First-principles data

Within r2SCAN meta-GGA, intermetallic BaPdSn<sub>3</sub> (space group I4mm) is found to have an absorption cross section per particle volume (C<sub>abs</sub>/V) for a small sphere immersed in water, 400 to 700 nm of 15 μm²/μm³ and an absorption cross section per particle volume (C<sub>abs</sub>/V) for a small sphere immersed in water, 700 to 1350 nm of 6.0 μm²/μm³.
Within r2SCAN meta-GGA, bcc Au is found to have an absorption cross section per particle volume (C<sub>abs</sub>/V) for a small sphere immersed in water, 400 to 700 nm of 36 μm²/μm³ and an absorption cross section per particle volume (C<sub>abs</sub>/V) for a small sphere immersed in water, 700 to 1350 nm of 0.74 μm²/μm³.